Computed values

crystal  symmetry  method  K/μ  compressional wave velocity [km/s]  transverse wave speed c_T [km/s]  Debye sound velocity v_D [km/s]  Debye temperature T_D [K]  minimum lattice thermal conductivity [W/(m·K)]
SrLaAuTe2Se  Cmcm  r2SCAN+rVV10  1.97  3.34  1.84  2.05  196  0.40